Calculated properties

crystal	space group	method	result
MoWRb₂N₄	I4̄, No. 82	DFT-r2SCAN	energy above hull 65 meV/atom; cohesive energy 4.84 eV/atom; states at Fermi level 0.38 per eV per atom; unenhanced Sommerfeld coefficient 7.20 mJ/(mol K²); density 5.42 g/cm³; formation energy with spin-orbit coupling -0.551 eV/atom
Pt₃YB	P4mm, No. 99	DFT-r2SCAN	energy above hull 0.0 meV/atom; cohesive energy 6.48 eV/atom; states at Fermi level 0.17 per eV per atom; unenhanced Sommerfeld coefficient 1.95 mJ/(mol K²); density 14.39 g/cm³; formation energy with spin-orbit coupling -0.970 eV/atom
RhNiCo₂	I4/mmm, No. 139	DFT-r2SCAN	energy above hull 23 meV/atom; cohesive energy 4.89 eV/atom; states at Fermi level 0.70 per eV per atom; unenhanced Sommerfeld coefficient 6.60 mJ/(mol K²); density 9.87 g/cm³
CoMgLa₂Ca	P4/mmm, No. 123	DFT-r2SCAN	energy above hull 78 meV/atom; cohesive energy 3.28 eV/atom; states at Fermi level 0.81 per eV per atom; unenhanced Sommerfeld coefficient 9.55 mJ/(mol K²); density 4.25 g/cm³